Simulation summary

At the r²SCAN level, Cr3 Ge4 V1 Zr4 in C2/m (remark: doubtful: the cell and its end members may not have kept one structure) shows a ΔH_mix relative to ZrVGe (I4/mmm) and ZrCrGe (I4/mmm) of -121.0 meV per atom.